Simulation summary

## cubic perovskite BaZrO3
optB88-vdW results
unit cell volume: 75.77 Å³
number of formula units Z: 1
volume per atom: 15.15 Å³

## Rb2Cu2O3 (Ima2, No. 46)
r²SCAN+U results
volume of the unit cell: 618.2 Å³
number of atoms in the cell: 28

## ScRhGaAl4 (P4/mmm, No. 123)
LDA results
cell volume V: 113.3 Å³
number of atoms in the cell: 7

## La3Mg4Y (P4/mmm, No. 123)
r²SCAN results
unit-cell volume: 243.6 Å³
number of atoms in the cell: 8

## TlAcMnSe3 (P21/m, No. 11)
r²SCAN+rVV10 results
volume of the conventional unit cell: 384.8 Å³
number of formula units Z: 2
volume per atom: 32.07 Å³

## Na4TlCl5 (Immm, No. 71)
r²SCAN+rVV10 results
unit cell volume: 482.0 Å³
number of formula units Z: 2

## Cs2LiVI6 (P-3m1, No. 164)
PET-OMat-S (machine-learned potential) results
cell volume V: 419.4 Å³
number of atoms in the cell: 10

## HfNbCN (P3m1, No. 156)
PW91 results
volume of the conventional unit cell (Z = 1): 46.48 Å³